{"formula": "Hf3Pd4Sb4", "sg": "I-42m", "xc": "r²SCAN", "remark": "signs depend on the cell's orientation", "piezo coefficient d14 [pC/N]": 2.5, "piezo coefficient d36 [pC/N]": 2.5}
{"formula": "(N2)(AsF5)", "sg": "P1", "xc": "r2SCAN+rVV10", "conduction-band effective mass [m_e]": 1.70}
{"formula": "ordered HgTe0.5S0.5", "sg": "P4/mmm", "xc": "WC", "electronic density of states near the Fermi level (within about 0.2 eV) [states/eV per atom]": 0.523, "⟨v_F⟩ [10⁵ m/s]": 6.339}
{"formula": "InSeS", "sg": "P2_1/c", "case": "600 K", "xc": "r2SCAN+rVV10", "intragranular κ_lat along the a axis (grain size 100 nm) [W/(m·K)]": 0.97, "b-axis κ_ph within one 100 nm crystallite [W/(m·K)]": 0.65, "intragrain lattice thermal conductivity along c for a grain size of 100 nm [W/(m·K)]": 1.0}
{"formula": "Y8Ni2S", "sg": "C2/m", "xc": "r²SCAN", "d ln M/d ln V": 0.23, "B [GPa]": 51.1}
{"formula": "orthorhombic Au2O3(010)/zinc-blende AlSb(110)", "xc": "r2SCAN+rVV10 with HSE06 band edges", "VBM of the film relative to the substrate [eV]": -0.58, "CBM of the film relative to the substrate [eV]": 0.36}
{"formula": "TlCdBr2F", "sg": "P2_1/m", "xc": "r2SCAN + SOC", "SOC-induced valence-band spin splitting [meV]": 0.00, "spin-splitting coefficient α_VB [eV Å]": 0.00, "conduction-band spin splitting [meV]": 0.00, "conduction band spin splitting parameter α_c [eV Å]": 0.00}
{"formula": "trigonal Sb2Te(0001)/orthorhombic IrGe(101) junction", "xc": "r2SCAN+rVV10", "ideal work of separation [J/m^2]": 1.63, "minimum atom–atom distance between film and substrate [Å]": 2.56, "ΔΦ (film relative to the substrate) [eV]": -1.02}